{"compound": "BaSnZr2O6", "space_group": "Cmcm, No. 63", "method": "MACE-MPA-0 (machine-learned potential)", "conventional cell volume (40 atoms) [Å³]": 614.3}
{"compound": "FeCoIr2", "space_group": "Pmm2", "method": "r2SCAN", "cell volume V (4 atoms) [Å³]": 52.04, "volume per atom [Å³]": 13.01}
{"compound": "LiMnNbO4", "space_group": "Imma", "method": "r²SCAN+U", "cell volume (Z = 4) [Å³]": 323.1}
{"compound": "PdCrO2", "space_group": "R-3m, No. 166", "method": "rVV10", "unit cell volume (hexagonal axes) [Å³]": 138.6, "number of formula units Z": 3}
{"compound": "Ga5N2PAs2", "space_group": "R3m, No. 160", "method": "PET-MAD-S 1.6 (machine-learned potential)", "unit-cell volume (hexagonal axes) [Å³]": 521.5, "number of atoms in the cell": 30}
{"compound": "SrCaNCl", "space_group": "R-3m, No. 166", "method": "HSE06", "unit cell volume (hexagonal axes) [Å³]": 503.9, "number of formula units Z": 6}
{"compound": "Nd2Co3Al9", "space_group": "Cmcm, No. 63", "method": "r2SCAN", "unit cell volume [Å³]": 902.2, "number of atoms in the cell": 56}
{"compound": "A15 V3Ga", "method": "PBEsol", "conventional cell volume [Å³]": 105.3, "number of formula units Z": 2}